triclinic ZnSc2CrO6 (#1)
functional: r2SCAN+U
conventional cell volume (20 atoms): 220.6 Å³

CuPN2 (I-42d)
functional: LDA
conventional cell volume: 148.3 Å³
number of atoms in the cell: 16

BiVSe4 (Cmcm)
functional: LDA
conventional cell volume: 664.2 Å³
number of atoms in the cell: 24

hexagonal MnCN2 (#194)
functional: HISS
remark: not the ground state
conventional cell volume (8 atoms): 93.70 Å³